First-principles data

r²SCAN gives tetragonal KBr2F11 [I4/mcm, no. 140] a K-site Vzz of 0.67 ×10²¹ V/m², an asymmetry parameter η of the K EFG tensor of 0.00, a size of the K NMR quadrupolar coupling CQ of 0.972 MHz, a highest pure quadrupole resonance frequency of potassium of 0.486 MHz, a Br-site Vzz of -12.5 ×10²¹ V/m² and an asymmetry parameter η of the Br EFG tensor of 0.03.

TASK predicts that rhombohedral SrMgS2O8 [R-3, no. 148] (+3% biaxial strain in the (0001) plane) has a computed Eg^dir of 8.905 eV.

PBE0 gives C incorporated on the O sublattice next to C incorporated on the O sublattice in monoclinic Ga2O3 (remark: C_O–C_O(+6) may not be converged; the host may rearrange around C_O–C_O(+6); the host may rearrange around C_O(+2)) a pairing energy for C(O)^•• + C(O)^•••• ⇌ (C(O)–C(O))^•••••• (positive = bound) of -1.23 eV.

r²SCAN predicts that La2CuAl3 [P63/mmc] has a Fermi-level density of states of 0.51 per eV per atom.